Calculated properties

According to a learned potential, in random cells that it relaxed and DFT didn't, tetragonal BaCdIn$_2$Pb in I4mm (pair: Cd In) has an ordering energy from a machine-learned potential of 8 meV/atom.